Crystal; Symmetry; Theory; Result
Ba2PdUO6; C2/m; r2SCAN; "Vzz(Ba) -6.09 ×10²¹ V/m²; asymmetry parameter of the electric field gradient at Ba 0.38; unsigned quadrupole coupling constant (QCC) of Ba 34.8 MHz; highest ν_NQR(Ba) 17.8 MHz; Vzz(U) 21.5 ×10²¹ V/m²; asymmetry parameter of the electric field gradient at U 0.83"
Cs3Ba2NpS6; C2/m; r2SCAN+rVV10; "Vzz(Ba) 8.17 ×10²¹ V/m²; asymmetry parameter of the electric field gradient at Ba 0.16; unsigned quadrupole coupling constant (QCC) of Ba 46.6 MHz; highest ν_NQR(Ba) 23.4 MHz"